Calculations on Sc₅Ga₃N₈ (P4mm) with HSE yield a volume of the unit cell of 170.5 Å³ and a number of atoms in the cell of 16.